Within MS-PBEl, Ga1 Ir2 V1 [Fm$\bar{3}$m] is found to have a volume of the conventional unit cell (16 atoms) of 223.9 Å³. Within r²SCAN+rVV10, In1 S3 Sn1 [P$\bar{3}$1m] is found to have a volume of the conventional unit cell (10 atoms) of 245.6 Å³. Within HSE03, Cr1 V1 [Imma] is found to have a volume of the conventional unit cell (Z = 4) of 96.05 Å³. Within HSE06 hybrid DFT, Ga3 Ge2 O14 Sb1 Sr3 [P321] is found to have a volume of the conventional unit cell (23 atoms) of 313.3 Å³ and a volume per atom of 13.62 Å³. Ni4 Sb2 Sr1 [I4/mcm] was studied in r2SCAN meta-GGA, where its volume of the conventional unit cell (28 atoms) equals 471.0 Å³. B2 Ga2 P3 Sb1 [R3m] was studied in BLYP, where its volume of the conventional unit cell (hexagonal axes) equals 458.9 Å³ and its number of formula units Z equals 3. Within PET-MAD-S 1.6 (machine-learned potential), wurtzite GaN [P63mc] is found to have a volume of the conventional unit cell (Z = 2) of 45.48 Å³. Within PBE+U, Na6Ti2VF18 [P-3m1] is found to have a volume of the conventional unit cell (Z = 1) of 382.6 Å³ and a volume per atom of 14.17 Å³.